First-principles data

With DFT (r2SCAN), we obtain for Mg$_{2}$ZrCu (space group P4mm, tetragonal) a J$_{s}$ of 0.12 T and a spin polarization P at the Fermi energy of 12 %.
Calculations on SrMoMnP2 (space group I-4m2) with DFT (r2SCAN) yield a J$_{s}$ of 0.38 T and a spin polarization P at the Fermi energy of -24 %.
Calculations on Li2Cu2F5 (space group P21/m) with DFT (r2SCAN) yield a J$_{s}$ of 0.12 T and a spin polarization P at the Fermi energy of -100 %.
With DFT (r2SCAN), we obtain for EuIr$_{2}$GeSi (space group I4mm, tetragonal) a J$_{s}$ of 0.91 T and a spin polarization P at the Fermi energy of 45 %.
Calculations on Hf$_{3}$Mn$_{2}$Ru (space group Cmmm, orthorhombic) with DFT (r2SCAN) yield a J$_{s}$ of 0.24 T and a spin polarization P at the Fermi energy of -47 %.
With DFT (r2SCAN), we obtain for ordered Y$_{2}$Ga$_{0.5}$Al$_{0.5}$ (space group C2/c, monoclinic) a J$_{s}$ of 0.13 T and a spin polarization P at the Fermi energy of 19 %.
Calculations on Ni5RuPt4 (space group P4/mmm) with DFT (r2SCAN) yield a J$_{s}$ of 0.33 T and a spin polarization P at the Fermi energy of -45 %.
With DFT (r2SCAN), we obtain for Sr$_{5}$Ca$_{4}$ (space group I4/mmm, tetragonal) a J$_{s}$ of 0.022 T and a spin polarization P at the Fermi energy of -12 %.
With DFT (r2SCAN), we obtain for TiVPt$_{6}$ (space group P4/mmm, tetragonal) a J$_{s}$ of 0.16 T and a spin polarization P at the Fermi energy of 46 %.
Calculations on Mg4Cu (space group C2/m) with OFR2 yield a J$_{s}$ of 0.00 T and a modulus of the electron spin polarization P(E$_{F}$) of 0.00 %.
With DFT (r2SCAN), we obtain for RaYbF$_{5}$ (space group C2/c, monoclinic) a J$_{s}$ of 0.11 T.
Calculations on TiTaNb$_{2}$ (space group F$\bar{4}$3m, cubic) with DFT (r2SCAN) yield a J$_{s}$ of 0.21 T and a spin polarization P at the Fermi energy of -1 %.
Calculations on Ti$_{5}$Fe$_{4}$In (space group P4/mmm, tetragonal) with DFT (r2SCAN) yield a J$_{s}$ of 0.13 T and a spin polarization P at the Fermi energy of -20 %.
Calculations on Ca$_{3}$TaO$_{6}$ (space group R$\bar{3}$, rhombohedral) with DFT (r2SCAN) yield a J$_{s}$ of 0.081 T and a spin polarization P at the Fermi energy of -100 %.
With r2SCAN+U, we obtain for Cu$_{2}$Ti$_{3}$V(PO$_{4}$)$_{6}$ (space group P1, triclinic) a J$_{s}$ of 0.026 T and a spin polarization P at the Fermi energy of 100 %.
Calculations on VCrFe$_{6}$ (space group Pm$\bar{3}$, cubic) with DFT (r2SCAN) yield a J$_{s}$ of 1.33 T and a spin polarization P at the Fermi energy of 29 %.
With r2SCAN+U, we obtain for Na$_{3}$CrO$_{4}$ (space group P2$_{1}$, monoclinic) a J$_{s}$ of 0.10 T.
With DFT (r2SCAN), we obtain for Nb$_{4}$FeC$_{2}$ (space group Cmcm, orthorhombic) a J$_{s}$ of 0.21 T and a spin polarization P at the Fermi energy of 21 %.
With DFT (r2SCAN), we obtain for MnPt$_{9}$In$_{2}$ (space group P4/mmm, tetragonal) a J$_{s}$ of 0.28 T and a spin polarization P at the Fermi energy of 18 %.
With r2SCAN+U, we obtain for EuCu(CO$_{3}$)$_{2}$ (space group C2/c, monoclinic) a J$_{s}$ of 0.62 T and a spin polarization P at the Fermi energy of 100 %.
With DFT (r2SCAN), we obtain for BaMg$_{2}$Ag (space group R3m, rhombohedral) a J$_{s}$ of 0.026 T and a spin polarization P at the Fermi energy of -12 %.
With DFT (r2SCAN), we obtain for Mo$_{2}$Ni$_{8}$Pd (space group C2/m, monoclinic) a J$_{s}$ of 0.34 T and a spin polarization P at the Fermi energy of -44 %.
Calculations on Y$_{6}$NiSb$_{2}$ (space group P$\bar{6}$2m, hexagonal) with r2SCAN+rVV10 yield a J$_{s}$ of 0.21 T and a spin polarization P at the Fermi energy of 30 %.
Calculations on FePt$_{7}$Cu$_{4}$ (space group C2/m, monoclinic) with DFT (r2SCAN) yield a J$_{s}$ of 0.33 T and a spin polarization P at the Fermi energy of -11 %.
Calculations on V$_{2}$O$_{3}$F (space group Amm2, orthorhombic) with r2SCAN+U yield a J$_{s}$ of 0.56 T.
Calculations on In$_{3}$PuS$_{6}$ (space group P2$_{1}$/m, monoclinic) with DFT (r2SCAN) yield a J$_{s}$ of 0.26 T.
With DFT (r2SCAN), we obtain for Ni$_{9}$Ga$_{2}$S$_{2}$ (space group I$\bar{4}$m2, tetragonal) a J$_{s}$ of 0.048 T and a spin polarization P at the Fermi energy of -15 %.
With DFT (r2SCAN), we obtain for CrNi2 (space group I4/mmm) a J$_{s}$ of 0.19 T and a spin polarization P at the Fermi energy of -3 %.
Calculations on TiVRhGa (space group F$\bar{4}$3m, cubic) with DFT (r2SCAN) yield a J$_{s}$ of 0.61 T.
Calculations on K3WBr2Cl6 (space group C2/m, monoclinic) with r2SCAN+U+rVV10 yield a J$_{s}$ of 0.031 T.
Calculations on Sr$_{3}$PdGa$_{2}$ (space group Pnma, orthorhombic) with DFT (r2SCAN) yield a J$_{s}$ of 0.014 T and a spin polarization P at the Fermi energy of 2 %.
Calculations on Fe$_{2}$IrGe (space group F$\bar{4}$3m, cubic) with DFT (r2SCAN) yield a J$_{s}$ of 1.26 T and a spin polarization P at the Fermi energy of -22 %.